DFT results

We ran r2SCAN+rVV10 on KLuPo2 (P63/mmc) and found that its conventional cell volume (Z = 2) is 290.2 Å³ and its volume per atom is 36.27 Å³.